According to r²SCAN, orthorhombic Ag2CaS4Te (Imma) has an Ag-4d N(E_F) per eV per Ag atom of 0.049, a Ca-3d N(E_F) per eV per Ca atom of 0.006, a Te-5s N(E_F) per eV per Te atom of 0.001, a Te-5p N(E_F) per eV per Te atom of 0.034 and a S-3p N(E_F) per eV per S atom of 0.061.
At the r²SCAN+rVV10 level, tetragonal AuS2Tl (P4/mbm) shows a Tl-6s N(E_F) per eV per Tl atom of 0.009, a Tl-6p N(E_F) per eV per Tl atom of 0.016, an Au-5d N(E_F) per eV per Au atom of 0.025 and a S-3p N(E_F) per eV per S atom of 0.041.
According to r²SCAN, hexagonal Al2Hf6Ir (P-62m) has a Hf-5d N(E_F) per eV per Hf atom of 0.99, an Ir-5d N(E_F) per eV per Ir atom of 0.37 and an Al-3p N(E_F) per eV per Al atom of 0.25.
At the r²SCAN+rVV10 level, rhombohedral S8Tl3U3Zr (R-3m) shows a Tl-6s N(E_F) per eV per Tl atom of 0.001, a Tl-6p N(E_F) per eV per Tl atom of 0.016, a U-6d N(E_F) per eV per U atom of 0.12, a U-5f N(E_F) per eV per U atom of 0.54, a Zr-4d N(E_F) per eV per Zr atom of 0.27 and a S-3p N(E_F) per eV per S atom of 0.037.
At the r²SCAN level, rhombohedral BaS8Ti4 (R-3m) shows a Ba-5d N(E_F) per eV per Ba atom of 0.091, a Ti-3d N(E_F) per eV per Ti atom of 1.20 and a S-3p N(E_F) per eV per S atom of 0.10.
According to r²SCAN, orthorhombic Ac2PtZn3 (Pmm2) has an Ac-6d N(E_F) per eV per Ac atom of 1.08, an Ac-5f N(E_F) per eV per Ac atom of 0.19, a Pt-5d N(E_F) per eV per Pt atom of 0.12 and a Zn-3d N(E_F) per eV per Zn atom of 0.008.
At the r²SCAN level, orthorhombic B4Ti3 (Immm) shows a Ti-3d N(E_F) per eV per Ti atom of 0.59 and a B-2p N(E_F) per eV per B atom of 0.061.
According to r²SCAN, TiPd15Sn4 (P4/mmm) has a Ti-3d N(E_F) per eV per Ti atom of 0.52, a Pd-4d N(E_F) per eV per Pd atom of 0.10, a Sn-5s N(E_F) per eV per Sn atom of 0.040 and a Sn-5p N(E_F) per eV per Sn atom of 0.23.
At the r²SCAN level, orthorhombic CuPd8V2 (Immm) shows a V-3d N(E_F) per eV per V atom of 1.39, a Pd-4d N(E_F) per eV per Pd atom of 0.25 and a Cu-3d N(E_F) per eV per Cu atom of 0.14.
At the r²SCAN level, orthorhombic As2BaPt (Cmcm) shows a Ba-5d N(E_F) per eV per Ba atom of 0.16, a Pt-5d N(E_F) per eV per Pt atom of 0.29, an As-4s N(E_F) per eV per As atom of 0.035 and an As-4p N(E_F) per eV per As atom of 0.33.
According to r²SCAN+rVV10, rocksalt tin(II) selenide has a Sn-5s N(E_F) per eV per Sn atom of 0.004, a Sn-5p N(E_F) per eV per Sn atom of 0.012 and a Se-4p N(E_F) per eV per Se atom of 0.006.
At the r²SCAN+U level, hexagonal F9RbV3 (P6/mmm) shows a V-3d N(E_F) per eV per V atom of 1.07 and a F-2p N(E_F) per eV per F atom of 0.042.